DFT results

O5TaV in Pnma, orthorhombic / GW (G0W0 from r2SCAN) / theoretical lowest direct bandgap: 4.02 eV / VBM quasiparticle weight Z: 0.72 / renormalisation factor Z at the conduction-band minimum: 0.75 / theoretical band gap including spin-orbit coupling: 3.98 eV / theoretical spin-orbit-corrected direct band-gap energy: 4.00 eV
berndtite (stannic sulfide) in P-3m1, trigonal, cell and ions relaxed in r2SCAN+rVV10 / evGW0 / theoretical lowest direct bandgap: 3.09 eV [experimental value: smallest direct gap 2.88 eV (CdI2 type (C6), direct transition, optical absorption)]
IrKS2 in R-3m, rhombohedral / HSE / theoretical lowest direct bandgap: 2.50 eV / theoretical band gap including spin-orbit coupling: 2.35 eV / theoretical spin-orbit-corrected direct band-gap energy: 2.50 eV
C16H12ClNO3 in P-1, triclinic / HSE / theoretical lowest direct bandgap: 3.44 eV / theoretical band gap including spin-orbit coupling: 3.41 eV